{"formula": "Li₂In₂GeS₆", "sg": "Cc", "xc": "BEEF-vdW", "cell volume [Å³]": 1047, "number of atoms in the cell": 44}